{"formula": "C6H16Br4Cu2N2", "sg": "P21/c, No. 14", "xc": "r²SCAN+rVV10", "modulus of rigidity (G) [GPa]": 7.4, "E-modulus [GPa]": 20.0, "Poisson's coefficient ν": 0.34, "density ρ [g cm⁻³]": 2.88, "bulk modulus of elasticity [GPa]": 21.0, "universal anisotropy index A^U": 4.1}